Computed values

orthorhombic La₂Hf₂O₇ (Cmc2₁, orthorhombic); DFT-r2SCAN; strongest IR peak position 261 cm-1; integrated intensity of the strongest infrared absorption band 2048 km/mol; total integrated IR intensity 12211 km/mol; highest polar LO phonon frequency 786 cm-1
Fm-3m Au(100) on P-6m2 InSe(0001); r2SCAN+rVV10 (remark: this method failed a lab check: work of separation); work of separation 0.586 J/m^2
orthorhombic ZrPbS₃Se (Cmc2₁, orthorhombic); rVV10; m_h* (harmonic average over directions) 0.564 mₑ; polycrystalline shear modulus in the Voigt-Reuss-Hill approximation 13.58 GPa; VRH Young's modulus 34.59 GPa; highest zone-center phonon frequency of the computed cell 488.0 cm-1; Poisson's ratio (Hill) 0.274
orthorhombic CrMn₅Co₆ (Immm, orthorhombic); DFT-r2SCAN; electric field gradient V_zz at Cr -0.22 ×10²¹ V/m²; (V_xx − V_yy)/V_zz at the Cr site 0.55; Cr quadrupolar coupling constant C_Q (absolute value) 0.797 MHz; highest nuclear quadrupole resonance frequency of chromium 0.418 MHz
monoclinic TiPtGe (P2₁/m, monoclinic); DFT-r2SCAN; average distance from the Ti site to its 12 nearest neighbors 2.773 angstrom
CaY5 (Cm); DFT-r2SCAN; second-order elastic constant C11 64.3 GPa; second-order elastic constant C12 18.6 GPa; second-order elastic constant C13 18.1 GPa; second-order elastic constant C22 74.9 GPa; second-order elastic constant C23 23.2 GPa; second-order elastic constant C33 71.3 GPa
cubic Y₃PbC (Pm3̄m, cubic); DFT-r2SCAN; real part of the relative permittivity at 633 nm 6.1; Im(ε) at 633 nm 17
rhombohedral In₆MoO₁₂ (R3̄, rhombohedral); DFT-r2SCAN; hole–LO-phonon Fröhlich coupling α_h 8.56; effective longitudinal optical phonon frequency 57 meV